- MgZn2N2 [P-3m1], Zn on N's site: r²SCAN with HSE06 band edges (remark: further charges may be stable) PL FWHM (300 K, hole capture, initial charge +2) 0.41 eV
- P3N3Br3F3 [Cmc21]: r²SCAN+rVV10 B/G ratio 1.76, longitudinal sound velocity 2.54 km s⁻¹, transverse speed of sound 1.45 km s⁻¹, vm 1.61 km s⁻¹, Debye characteristic temperature 177 K, κph,min 0.41 W m-1 K-1